{"formula": "TiSe2", "sg": "R3m", "xc": "PBEsol+DMFT", "coefficient of the T-linear term in the electronic heat capacity [mJ/(mol K²)]": 1.482}
{"formula": "Hf4NiSi", "sg": "I422", "xc": "PBEsol+DMFT", "coefficient of the T-linear term in the electronic heat capacity [mJ/(mol K²)]": 16.200}